Simulation summary

| Crystal | Symmetry | Method | Result |
|---|---|---|---|
| rock-salt GdN | - | optB86b-vdW | unit cell volume 121.8 Å³; number of formula units Z 4; volume per atom 15.23 Å³ |
| monoclinic Sb2Sr2Te3 | C2/c | rev-vdW-DF2 | volume of the unit cell (28 atoms) 1024 Å³; volume per atom 36.58 Å³ |
| tetragonal Ru5Si4W | P4/mmm | hybrid DFT (HSE06) | unit cell volume (Z = 1) 126.2 Å³ |
| tetragonal AgCuS4Tl2 | I-42m | DFT-PBEsol | cell volume (16 atoms) 372.4 Å³ |
| monoclinic CaHfNa2O4 | C2 | DFT (r2SCAN) | cell volume 202.9 Å³; number of formula units Z 2 |
| Sr2Ca2Bi2O | I4/mmm | hybrid DFT (HSE06) | unit cell volume 402.5 Å³; number of atoms in the cell 14 |
| PbSn4HgSe6 | P2/m | PET-OMat-S (machine-learned potential) | unit-cell volume (Z = 1) 332.1 Å³ |
| Zr2AlC MAX phase | P63/mmc | DFT (r2SCAN) | unit cell volume (Z = 2) 139.1 Å³ |
| IrCo3 | P-6m2 | DFT-PBE | volume of the conventional unit cell (4 atoms) 48.46 Å³ |
| rhombohedral CdMg3O8Zn4 | R-3m | DFT-PBEsol | unit-cell volume (hexagonal axes) 484.0 Å³; number of formula units Z 3 |
| MgCd3Cl8 | R-3m | r²SCAN+rVV10 | unit cell volume (hexagonal axes) 866.5 Å³; number of formula units Z 3 |
| tetragonal Ag2Co5 | I4/mmm | DFT-PBEsol | unit cell volume 171.8 Å³; number of atoms in the cell 14 |